crystal & symmetry & functional & remark & result \\
\hline
intermetallic BaPdZn6 & P4/mmm & r²SCAN & elastically unstable & elastic constant (C11) 101 GPa; elastic constant (C12) 28.0 GPa; elastic constant (C13) 51.3 GPa; elastic constant (C33) 78.5 GPa; elastic constant (C44) -9.2 GPa; elastic constant (C66) 2.2 GPa \\
MnGe2F6 & C2/c & r²SCAN+U+rVV10 & elastically unstable & elastic constant (C11) 40.5 GPa; elastic constant (C12) -2.2 GPa; elastic constant (C13) -2.1 GPa; elastic constant (C22) 20.7 GPa; elastic constant (C23) 9.7 GPa; elastic constant (C33) 22.0 GPa \\
tungsten boride (W3B) & Cmcm & r²SCAN & - & elastic constant (C44) 129 GPa; elastic constant (C55) 212 GPa; elastic constant (C66) 166 GPa \\
TbBr (terbium monobromide) & R-3m & r²SCAN+rVV10 & - & elastic constant (C11) 77.6 GPa; elastic constant (C12) 23.2 GPa; elastic constant (C13) 9.9 GPa; elastic constant (C33) 39.7 GPa; elastic constant (C44) 9.8 GPa; elastic constant (C14) 4.7 GPa \\
copper aluminum zirconium sulfide (CuAlZrS4) & Imma & r²SCAN & - & elastic constant (C44) 45.6 GPa; elastic constant (C55) 53.3 GPa; elastic constant (C66) 26.3 GPa \\
Sc3Ni7Al2 & R-3m & r²SCAN & - & elastic constant (C11) 264 GPa; elastic constant (C12) 91.7 GPa; elastic constant (C13) 94.0 GPa; elastic constant (C33) 281 GPa; elastic constant (C44) 63.9 GPa; elastic constant (C14) 12.5 GPa \\
SmTe3 & Cmcm & r²SCAN+rVV10 & - & elastic constant (C44) 14.9 GPa; elastic constant (C55) 54.4 GPa; elastic constant (C66) 15.5 GPa \\
C28H34CdN6O10 & P-1 & r²SCAN+rVV10 & - & elastic constant (C44) 12.4 GPa; elastic constant (C55) 5.5 GPa; elastic constant (C66) 13.2 GPa; elastic constant (C14) 1.0 GPa; elastic constant (C15) 0.3 GPa; elastic constant (C16) 5.0 GPa \\
CaMn2PN & Cmcm & r²SCAN & - & elastic constant (C44) 82.7 GPa; elastic constant (C55) 73.2 GPa; elastic constant (C66) 59.3 GPa \\
MgZrIn & P63/mmc & r²SCAN & - & elastic constant (C11) 156 GPa; elastic constant (C12) 50.3 GPa; elastic constant (C13) 41.4 GPa; elastic constant (C33) 164 GPa; elastic constant (C44) 68.5 GPa \\
Rb2GeB4O9 & P21 & r²SCAN & - & elastic constant (C44) 29.8 GPa; elastic constant (C55) 24.7 GPa; elastic constant (C66) 31.5 GPa; elastic constant (C15) 9.1 GPa; elastic constant (C25) -0.7 GPa; elastic constant (C35) -8.8 GPa \\
GdMoO4Br & P-1 & r²SCAN & - & elastic constant (C44) 9.9 GPa; elastic constant (C55) 28.0 GPa; elastic constant (C66) 11.5 GPa; elastic constant (C14) -1.4 GPa; elastic constant (C15) 8.1 GPa; elastic constant (C16) 1.5 GPa \\
triclinic magnesium pyrovanadate & - & r²SCAN & - & elastic constant (C11) 170 GPa; elastic constant (C12) 69.5 GPa; elastic constant (C13) 68.3 GPa; elastic constant (C22) 151 GPa; elastic constant (C23) 42.1 GPa; elastic constant (C33) 136 GPa \\
intermetallic WMnIr6 & P-6m2 & r²SCAN & - & elastic constant (C11) 598 GPa; elastic constant (C12) 199 GPa; elastic constant (C13) 191 GPa; elastic constant (C33) 642 GPa; elastic constant (C44) 143 GPa \\
Mg3AgBi & P21/m & r²SCAN & - & elastic constant (C44) 21.1 GPa; elastic constant (C55) 11.9 GPa; elastic constant (C66) 13.8 GPa; elastic constant (C15) -0.2 GPa; elastic constant (C25) -1.1 GPa; elastic constant (C35) 5.5 GPa \\
titanium carbide (Ti3C2) & C2/m & r²SCAN & - & elastic constant (C46) -9.7 GPa \\
Ni2RhIr & Cm & r²SCAN & - & elastic constant (C46) 30.3 GPa \\
Cu2TiTe3 & C2/m & r²SCAN & - & elastic constant (C44) 29.4 GPa; elastic constant (C55) 23.7 GPa; elastic constant (C66) 23.9 GPa; elastic constant (C15) 13.0 GPa; elastic constant (C25) 5.9 GPa; elastic constant (C35) 6.5 GPa \\
C6H3CsN2O6 & P-1 & r²SCAN+rVV10 & - & elastic constant (C44) 17.0 GPa; elastic constant (C55) 13.9 GPa; elastic constant (C66) 7.2 GPa; elastic constant (C14) 5.5 GPa; elastic constant (C15) -3.3 GPa; elastic constant (C16) 0.4 GPa \\
magnesium hafnium nitride (MgHf3N) & Cmcm & r²SCAN & - & elastic constant (C11) 290 GPa; elastic constant (C12) 73.9 GPa; elastic constant (C13) 79.6 GPa; elastic constant (C22) 185 GPa; elastic constant (C23) 69.9 GPa; elastic constant (C33) 205 GPa \\
SnP2N4 & Cmm2 & r²SCAN & - & elastic constant (C11) 185 GPa; elastic constant (C12) 17.3 GPa; elastic constant (C13) 33.4 GPa; elastic constant (C22) 195 GPa; elastic constant (C23) 47.2 GPa; elastic constant (C33) 144 GPa \\
intermetallic Ba6PdCu & P-31c & r²SCAN & - & elastic constant (C11) 22.0 GPa; elastic constant (C12) 7.6 GPa; elastic constant (C13) 6.2 GPa; elastic constant (C33) 25.9 GPa; elastic constant (C44) 4.8 GPa; elastic constant (C15) -0.2 GPa \\
rubidium chromium uranium oxide (RbCrUO6) & P2_1/c & r²SCAN+U & - & elastic constant (C46) -5.4 GPa \\
Mg5Rh & C2/m & r²SCAN & - & elastic constant (C11) 89.7 GPa; elastic constant (C12) 33.6 GPa; elastic constant (C13) 20.4 GPa; elastic constant (C22) 111 GPa; elastic constant (C23) 44.5 GPa; elastic constant (C33) 78.1 GPa \\